Calculated properties

1. CuW (space group No. 221): MACE-MPA-0 (machine-learned potential) volume of the unit cell (Z = 1) 27.48 Å³, volume per atom 13.74 Å³
2. SeTa (space group No. 12): r2SCAN+rVV10 unit cell volume 457.0 Å³, number of atoms in the cell 24
3. BiKLi2 (space group No. 59): HSE06 hybrid DFT conventional cell volume 232.5 Å³, number of formula units Z 2, volume per atom 29.06 Å³
4. HgTe2Zn (space group No. 160): PW91 conventional cell volume (hexagonal axes) 396.3 Å³, number of formula units Z 3
5. Ba8Mn3Os4WO24 (space group Pm-3m): r2SCAN+U unit cell volume 540.0 Å³, number of atoms in the cell 40
6. Cl3Fr2K (space group No. 164): SG4 unit-cell volume 479.2 Å³, number of atoms in the cell 12
7. Au3AgCu2Sn2 (space group Pm): WC volume of the unit cell (Z = 1) 139.3 Å³
8. La3NaO12Rb6Th2 (space group No. 58): r2SCAN meta-GGA unit-cell volume (Z = 2) 933.1 Å³, volume per atom 19.44 Å³